Computed values

We ran PBEsol on Zr2Co in I4/mmm and found that its unit cell volume (Z = 2) is 105.5 Å³.
When Li2Zn2AsP in P-4m2 is calculated with LDA, the unit cell volume is 93.38 Å³ and the number of formula units Z is 1.
When BaLuO6I in P312 is calculated with WC, the conventional cell volume is 150.1 Å³ and the number of atoms in the cell is 9.
We ran PBEsol on RbLiS in P4/nmm and found that its conventional cell volume (6 atoms) is 137.7 Å³.
We ran BEEF-vdW on Y2Ni2Sn in Immm and found that its unit cell volume is 203.9 Å³ and its number of formula units Z is 2.
When B3 beryllium telluride is calculated with rSCAN, the cell volume (8 atoms) is 181.0 Å³ and the volume per atom is 22.63 Å³.
When Be4ZrN4 in I4/m is calculated with r2SCAN, the cell volume is 142.0 Å³, the number of atoms in the cell is 18 and the volume per atom is 7.890 Å³.
When Ca2MoO4 in Pbca is calculated with r²SCAN+U+rVV10, the conventional cell volume is 366.5 Å³ and the number of formula units Z is 4.
When V13Al3 in Pm-3m is calculated with r2SCAN, the volume of the conventional unit cell (16 atoms) is 226.2 Å³.
When Fe2Co in P-3m1 is calculated with r2SCAN, the unit-cell volume (6 atoms) is 68.53 Å³.
We ran PET-OMAD-S (machine-learned potential) on HfZrSe2H4 in Pm and found that its volume of the unit cell is 93.84 Å³, its number of formula units Z is 1 and its volume per atom is 11.73 Å³.
We ran PET-MAD-S 1.6 (machine-learned potential) on CsLi2F3 in Immm and found that its volume of the unit cell (Z = 2) is 161.0 Å³.